* tetragonal Sc2MnInC (space group #123): r²SCAN (remark: metallic, and in good metals electrons carry most of the heat) bulk over shear modulus 1.29, longitudinal sound speed 6.28 km/s, transverse sound speed 3.88 km/s, mean sound speed 4.28 km/s, Debye temperature 496 K, minimum lattice thermal conductivity 1.2 W/(m K)
* orthorhombic HfWTi2C4 (space group #47): r²SCAN lattice constant a 3.115 Å, lattice constant b 4.402 Å, lattice constant c 6.262 Å, density 9.788 g/cm³, mean distance to the nearest neighbour 2.185 Å
* triclinic AlSeF7 (space group #1), NM calculation: r²SCAN theoretical band gap 5.82 eV
* ThPd2Si2 (space group I4/mmm): PBEsol with spin–orbit coupling resistivity rise at 300 K 0.36 % per K, resistivity at 77 K 3.1 μΩ cm, resistivity of 8nm wire along best of three axes at 300 K 22 μΩ cm, current weighted mean free path at 300 K 8.1 nm, Drude lifetime at 300 K 12 fs, electronic thermal conductivity by Wiedemann Franz at 300 K 41 W/(m K)